Task: estimate the r2SCAN with HSE06 band edges result for lanthanum on the scandium site in Al1 La2 O6 Sc1 [P2_1/c] (remark: further charges may be stable).
Answer: zero-phonon line energy E_ZPL for capture of an electron by the defect with charge +1 5.11 eV, relaxation energy for electron capture in charge state +1 1.36 eV, mean energy of the phonons coupled to electron capture by a center of charge +1 63 meV, lower-bound estimate of the Huang–Rhys parameter S for electron trapping in charge state +1 21.4, classical NMP barrier (e⁻ capture, initial charge state +1) 2.60 eV and E_em (radiative e⁻ capture, initial charge +1) 3.75 eV

Task: estimate the r2SCAN with HSE06 band edges result for Si vacancy in SrSiO3 [Pm-3m].
Answer: zero-phonon line energy E_ZPL for capture of an electron by the defect with charge -3 2.72 eV, relaxation energy for electron capture in charge state -3 0.96 eV, mean energy of the phonons coupled to electron capture by a center of charge -3 73 meV, lower-bound estimate of the Huang–Rhys parameter S for electron trapping in charge state -3 13.0, classical NMP barrier (e⁻ capture, initial charge state -3) 0.82 eV and E_em (radiative e⁻ capture, initial charge -3) 1.77 eV

Q: What does DD-RSH-CAM give for Sc on C's site in 4H-SiC [P63mc] (site 2b at 1/3 2/3 0.44) (remark: further charges may be stable)?
A: The ZPL energy for hole capture by the -1 charge state is 3.05 eV, the relaxation energy for hole capture in charge state -1 is 0.43 eV, the avg. phonon energy (h⁺ capture at q = -1) is 48 meV, the Huang–Rhys factor S (lower bound, hole capture, q = -1) is 9.1, the ΔE_b (classical, nonradiative hole capture, q = -1) is 3.96 eV and the emission peak energy for radiative hole capture in charge state -1 is 2.62 eV.

Task: estimate the r2SCAN with HSE06 band edges result for a vacant phosphorus site in CuPt-ordered GaAs0.5P0.5 (remark: further charges may be stable).
Answer: ZPL energy for hole capture by the -3 charge state 1.01 eV, relaxation energy for hole capture in charge state -3 0.06 eV, emission peak energy for radiative hole capture in charge state -3 0.95 eV and full width at half maximum of the emission band at 300 K for hole capture at charge -3 0.13 eV

Q: What does r2SCAN with HSE06 band edges give for substitutional oxygen on the nitrogen site in C2 N2 S2 Sr1 [C2/c]?
A: The zero-phonon line energy E_ZPL for capture of an electron by the defect with charge +1 is 2.57 eV, the relaxation energy for electron capture in charge state +1 is 1.45 eV, the mean energy of the phonons coupled to electron capture by a center of charge +1 is 63 meV, the lower-bound estimate of the Huang–Rhys parameter S for electron trapping in charge state +1 is 23.1, the classical NMP barrier (e⁻ capture, initial charge state +1) is 0.22 eV and the E_em (radiative e⁻ capture, initial charge +1) is 1.13 eV.

Q: What does r2SCAN with HSE06 band edges give for tantalum on the germanium site in Ge1 O6 Ta2 [Cc]?
A: The ZPL energy for hole capture by the +2 charge state is 1.79 eV, the relaxation energy for hole capture in charge state +2 is 0.82 eV, the avg. phonon energy (h⁺ capture at q = +2) is 83 meV, the Huang–Rhys factor S (lower bound, hole capture, q = +2) is 9.9, the ΔE_b (classical, nonradiative hole capture, q = +2) is 0.28 eV and the emission peak energy for radiative hole capture in charge state +2 is 0.96 eV.

Task: estimate the r2SCAN+rVV10 with HSE06 band edges result for interstitial Pt in PtS2 [R-3m].
Answer: ZPL energy for hole capture by the 0 charge state 1.16 eV, relaxation energy for hole capture in charge state 0 0.07 eV, emission peak energy for radiative hole capture in charge state 0 1.09 eV and full width at half maximum of the emission band at 300 K for hole capture at charge 0 0.14 eV

Q: What does r2SCAN with HSE06 band edges give for substitutional fluorine on the oxygen site in K1 O3 S2 [Cc] (4a position with (x, y, z) = (0.12, 0.06, 0.44))?
A: The ZPL energy for hole capture by the -1 charge state is 2.58 eV, the relaxation energy for hole capture in charge state -1 is 1.25 eV, the avg. phonon energy (h⁺ capture at q = -1) is 41 meV, the Huang–Rhys factor S (lower bound, hole capture, q = -1) is 30.4, the ΔE_b (classical, nonradiative hole capture, q = -1) is 0.36 eV and the emission peak energy for radiative hole capture in charge state -1 is 1.33 eV.

Q: What does r2SCAN with HSE06 band edges give for sulfur on the arsenic site in As1 Na3 S3 [P2_13]?
A: The ZPL energy for hole capture by the 0 charge state is 1.74 eV, the relaxation energy for hole capture in charge state 0 is 1.35 eV, the avg. phonon energy (h⁺ capture at q = 0) is 18 meV, the Huang–Rhys factor S (lower bound, hole capture, q = 0) is 74.4 and the ΔE_b (classical, nonradiative hole capture, q = 0) is 0.03 eV.